DFT results

[DFT-r2SCAN] CaHfBr6 (space group P-31m): high-frequency dielectric constant used as input to AMSET = 3.2, valence-band deformation potential = 1.1 eV, relative contribution of polar optical phonons to hole scattering in the pure crystal at 300 K = 92 %
[perturbation theory (r2SCAN)] Li6MgO4 (space group R-3m), temperature: 300, bands: hse06, carriers: holes, doping: 19: high-frequency dielectric constant used as input to AMSET = 2.8
[perturbation theory (r2SCAN)] LuCuTe2 (space group P3m1), temperature: 600, bands: hse06, carriers: electrons, doping: 20: high-frequency dielectric constant used as input to AMSET = 10.6